Calculated properties

ScTi2Co3 (space group P4/mmm) by r²SCAN+rVV10, from the optical spectrum -> plasma energy of the free electrons 3.93 eV
TiP (space group Fm-3m), wavelength: 633, thickness: 10 by r²SCAN, from the optical spectrum -> plasma energy of the free electrons 5.80 eV
CrPt5 (space group Cmmm) by r²SCAN+rVV10, from the optical spectrum -> plasma energy of the free electrons 4.68 eV
RhO2 (space group P4_2/mnm) by r²SCAN, from the optical spectrum -> plasma energy of the free electrons 3.11 eV
β1-Ni3Si by r²SCAN, from the optical spectrum -> plasma energy of the free electrons 1.99 eV
K6O (space group P6_3/m) by r²SCAN, from the optical spectrum -> plasma energy of the free electrons 2.54 eV
TaGa3 (space group I4/mmm) by r²SCAN, from the optical spectrum -> plasma energy of the free electrons 2.49 eV
MgTaN2 (space group P6_3/mmc) by r²SCAN, from the optical spectrum -> plasma energy of the free electrons 2.66 eV
Co9Ge4B2 (space group I-42m) by r²SCAN, from the optical spectrum -> plasma energy of the free electrons 2.79 eV
aurostibite (AuSb2), wavelength: 633, thickness: 10 by r²SCAN, from the optical spectrum -> plasma energy of the free electrons 4.86 eV